First-principles data

HfSnBr6 [P-31c]
functional: r2SCAN+rVV10
V$_{zz}$(Hf): -0.129 ×10²¹ V/m²
asymmetry parameter η of the Hf EFG tensor: 0.00
modulus of the hafnium nuclear quadrupole coupling e²Qq/h: 10.5 MHz
highest Hf NQR frequency: 2.26 MHz
V$_{zz}$(Sn): 1.27 ×10²¹ V/m²
asymmetry parameter η of the Sn EFG tensor: 0.00

HfGe [Pnma]
functional: DFT (r2SCAN)
V$_{zz}$(Hf): -4.33 ×10²¹ V/m²
asymmetry parameter η of the Hf EFG tensor: 0.09
modulus of the hafnium nuclear quadrupole coupling e²Qq/h: 353 MHz
highest Hf NQR frequency: 75.6 MHz
V$_{zz}$(Ge): -6.41 ×10²¹ V/m²
asymmetry parameter η of the Ge EFG tensor: 0.85

LaIrPd [Imma, orthorhombic]
functional: DFT (r2SCAN)
V$_{zz}$(La): 1.32 ×10²¹ V/m²
asymmetry parameter η of the La EFG tensor: 0.71
modulus of the lanthanum nuclear quadrupole coupling e²Qq/h: 6.58 MHz
highest La NQR frequency: 1.33 MHz
V$_{zz}$(Pd): -12.8 ×10²¹ V/m²
asymmetry parameter η of the Pd EFG tensor: 0.13

Ag2NiScF7 [Imm2]
functional: r2SCAN+U
V$_{zz}$(Ni): -2.44 ×10²¹ V/m²
asymmetry parameter η of the Ni EFG tensor: 0.05
modulus of the nickel nuclear quadrupole coupling e²Qq/h: 9.55 MHz
highest Ni NQR frequency: 4.77 MHz
V$_{zz}$(Sc): 2.17 ×10²¹ V/m²
asymmetry parameter η of the Sc EFG tensor: 0.47